1. Ti4Ga5Al (P4/m, tetragonal): DFT (r2SCAN) C16 -4.2 GPa
2. Sr2CoReO6 (P21/c): r2SCAN+U C44 65.6 GPa, C55 78.8 GPa, C66 47.4 GPa, C15 -3.2 GPa, C25 -0.5 GPa, C35 1.5 GPa
3. LaAl2B28 (P1): DFT (r2SCAN) C11 457 GPa, C12 53.7 GPa, C13 72.6 GPa, C22 472 GPa, C23 55.4 GPa, C33 470 GPa
4. Hg3UTe2Cl6 (P21/c): r2SCAN+rVV10 C46 -4.5 GPa
5. fergusonite dysprosium niobate: DFT (r2SCAN) C46 -0.4 GPa
6. TaReSi (Ima2, orthorhombic): DFT (r2SCAN) C11 325 GPa, C12 231 GPa, C13 212 GPa, C22 446 GPa, C23 175 GPa, C33 475 GPa
7. La2NiCu3 (Pmm2): DFT (r2SCAN) C11 87.6 GPa, C12 56.0 GPa, C13 56.1 GPa, C22 105 GPa, C23 90.9 GPa, C33 109 GPa
8. Ba2P7Cl (P21/m): r2SCAN+rVV10 C46 -6.4 GPa
9. Fe2CoPt (P4/mmm, tetragonal): DFT (r2SCAN) C11 321 GPa, C12 105 GPa, C13 187 GPa, C33 254 GPa, C44 129 GPa, C66 89.3 GPa
10. Ta3NbW2 (P4/mmm, tetragonal): DFT (r2SCAN) C11 330 GPa, C12 185 GPa, C13 173 GPa, C33 319 GPa, C44 54.3 GPa, C66 46.3 GPa
11. Zr4N3 (C2/m, monoclinic): DFT (r2SCAN) C44 118 GPa, C55 102 GPa, C66 112 GPa, C15 18.2 GPa, C25 6.6 GPa, C35 -0.7 GPa
12. NaW6CCl18 (P1, triclinic): r2SCAN+U+rVV10 C44 10.4 GPa, C55 10.3 GPa, C66 10.7 GPa, C14 -0.1 GPa, C15 0.3 GPa, C16 0.0 GPa
13. Ba3Mn2Ge4O14 (C2, monoclinic): r2SCAN+U C11 147 GPa, C12 69.2 GPa, C13 60.5 GPa, C22 167 GPa, C23 59.1 GPa, C33 147 GPa
14. InGaCrF6 (C2, monoclinic): r2SCAN+U C46 -3.0 GPa
15. Hf7TiO16 (P1, triclinic): DFT (r2SCAN) C24 -23.5 GPa, C25 19.5 GPa, C26 1.2 GPa, C34 -36.8 GPa, C35 19.8 GPa, C36 15.6 GPa
16. lead(II) sulfite (PbSO3) (Pnma, orthorhombic): DFT (r2SCAN) C44 25.7 GPa, C55 26.6 GPa, C66 18.4 GPa
17. Zn3Fe2Al4O12 (C2/m): r2SCAN+U C11 367 GPa, C12 100 GPa, C13 137 GPa, C22 346 GPa, C23 144 GPa, C33 334 GPa
18. Nb2Co2Pd (P4/mbm, tetragonal): DFT (r2SCAN) C11 312 GPa, C12 122 GPa, C13 150 GPa, C33 315 GPa, C44 98.1 GPa, C66 110 GPa
19. AsP2 (C2/m, monoclinic): r2SCAN+rVV10 C11 38.6 GPa, C12 7.2 GPa, C13 19.9 GPa, C22 152 GPa, C23 9.8 GPa, C33 36.3 GPa
20. MnGeO2 (P21): r2SCAN+U+rVV10 (remark: elastically unstable) C46 0.1 GPa
21. indium(I) chloride (InCl) (Cmcm, orthorhombic): r2SCAN+rVV10 C44 13.1 GPa, C55 18.4 GPa, C66 8.0 GPa
22. FeNiPt2 (P4/mmm, tetragonal): DFT (r2SCAN) C11 339 GPa, C12 184 GPa, C13 183 GPa, C33 313 GPa, C44 124 GPa, C66 148 GPa
23. Cs2KFe(CN)6 (P21/c): DFT (r2SCAN) C44 5.1 GPa, C55 3.5 GPa, C66 8.0 GPa, C15 0.4 GPa, C25 0.1 GPa, C35 1.6 GPa
24. CuPd2O5 (C2/c): DFT (r2SCAN) C44 37.0 GPa, C55 82.3 GPa, C66 103 GPa, C15 -14.2 GPa, C25 -19.0 GPa, C35 -29.8 GPa